{"compound": "Ru", "method": "DFT-r2SCAN", "unit cell volume [Å³]": 26.98, "number of atoms in the cell": 2, "volume per atom [Å³]": 13.49}
{"compound": "Cs₂InCmI₆", "space_group": "Fm3̄m", "method": "r2SCAN+rVV10", "unit cell volume (40 atoms) [Å³]": 2000, "volume per atom [Å³]": 50.01}
{"compound": "Cr₄CN", "space_group": "I4̄m2", "method": "DFT-r2SCAN", "unit cell volume (Z = 2) [Å³]": 115.4}
{"compound": "AgPd₅Al₄", "space_group": "P4/mmm", "method": "r2SCAN+rVV10", "unit cell volume [Å³]": 144.1, "number of atoms in the cell": 10}
{"compound": "Tl3F5", "space_group": "Pnma", "method": "r2SCAN0", "unit cell volume (32 atoms) [Å³]": 599.7}
{"compound": "ZnGeO3", "space_group": "C2/m", "method": "rigid-ion Morse (force field)", "unit cell volume [Å³]": 211.2, "number of atoms in the cell": 20, "volume per atom [Å³]": 10.56}
{"compound": "Nb₄Si₃", "space_group": "I4/mmm", "method": "PET-OMat-S (machine-learned potential)", "unit cell volume (14 atoms) [Å³]": 227.7, "volume per atom [Å³]": 16.26}
{"compound": "HfAgZn", "space_group": "P6̄m2", "method": "DFT-PBEsol", "unit cell volume [Å³]": 50.95, "number of atoms in the cell": 3}
{"compound": "Ta₃Ru₄Ga", "space_group": "C2/m", "method": "PET-MAD-S 1.6 (machine-learned potential)", "remark": "doubtful", "unit cell volume [Å³]": 245.0, "number of atoms in the cell": 16, "volume per atom [Å³]": 15.31}
{"compound": "CdH2O2", "space_group": "P-3m1", "method": "rev-vdW-DF2", "unit cell volume (5 atoms) [Å³]": 50.18, "volume per atom [Å³]": 10.04}
{"compound": "FeCoGa₆", "space_group": "Cmmm", "method": "DFT-PBEsol", "unit cell volume [Å³]": 489.0, "number of formula units Z": 4}
{"compound": "Fe₃WO₆", "space_group": "P1", "method": "r2SCAN+U", "unit cell volume (10 atoms) [Å³]": 110.8}